Computed values

- Cr2PdO6 (space group Pnnm), calculated at 300 K: r²SCAN+U cubic-to-harmonic force ratio in percent at classical thermal displacements 13, percentage contribution of four-phonon processes to the scattering of heat-carrying phonons 2, wave-like tunneling share of κ_L in percent 1
- Hg5SSe2Te2 (space group R3m): DFT-PBEsol lattice parameter along the a axis 4.406 Å, c-axis lattice parameter 54.09 Å, theoretical density 7.931 g/cm^3, nearest-neighbor distance averaged over all atoms 2.654 Å
- Pt2Ta3Ti3 (space group Pmm2): DFT (r2SCAN) DOS(E_F) 0.45 per eV per atom
- Y6C2Te3S (space group C2/m): DFT (r2SCAN) DOS(E_F) 0.34 per eV per atom
- TlPuTiCl6 (space group C2/c): hybrid DFT (HSE06) maximum absolute site-projected moment within Pu spheres 4.75 Bohr magnetons, maximum absolute site-projected moment within Ti spheres 1.52 Bohr magnetons
- half-Heusler PtTbSb: DFT (r2SCAN) bulk modulus K 109 GPa
- Ga3Ru4Zr2 (space group C2/m): DFT (r2SCAN) plasma energy 2.38 eV, RMS Fermi velocity 2.99 ×10⁵ m/s, product of resistivity and mean free path 29.7 ×10⁻¹⁶ Ω m², minimum plasma frequency 1.62 eV, largest principal value of ω_p 2.94 eV, resistivity scaling figure of merit ρλ for the best axis 23.1 ×10⁻¹⁶ Ω m²
- SrIn2O4 (space group Ama2): DFT (r2SCAN) ΔE_f -2.0 eV per atom